| Formula | Space group | Theory | Result |
|---|---|---|---|
| hexagonal Au6 Ca1 La2 | P6/mmm | r2SCAN meta-GGA | EFG Vzz (Ca) 0.31 ×10²¹ V/m²; quadrupole asymmetry parameter for calcium 0.00; magnitude of e²qQ/h at the Ca site 0.309 MHz; frequency of the uppermost Ca NQR line 0.066 MHz; EFG Vzz (La) 3.08 ×10²¹ V/m²; quadrupole asymmetry parameter for lanthanum 0.00 |
| SrRh2P2 | P3221 | r2SCAN meta-GGA | shear modulus μ 55.0 GPa; Young's modulus E 144 GPa; transverse contraction ratio 0.31; ρ_calc 6.39 g/cm³; incompressibility K 124 GPa; universal anisotropy index (5G_V/GR + KV/KR − 6) 0.34 |